Calculated properties

DFT-r2SCAN predicts that Ti2TaTl (Cmcm) has a total spin moment of 0.00 μB per formula unit. r2SCAN+rVV10 predicts that NiGa2S4 (P-3m1) has a total spin moment of 0.00 μB per formula unit. DFT-PBEsol predicts that PbSO4 (I41/a) has a net moment per formula unit of 0.00 μB. DFT-PBEsol gives Sr2RuCuO6 (R3) (remark: another spin order may be lower) a magnetic moment of 1.00 μB/formula unit. DFT-PBE predicts that La2CrAlO6 (R-3) (remark: other calculations of this phase find no net moment) has a total spin moment of 3.0 μB per formula unit. r2SCANh predicts that Ca6GaN5 (P63/mcm) has a total magnetic moment per formula unit of 0.00 μB. DFT-PBE predicts that TiNbVMo (F-43m) has a net moment of 0.00 μB/formula unit. r2SCAN+rVV10 gives KY2CuSe4 (Cmcm) a total spin moment per formula unit of 0.00 μB.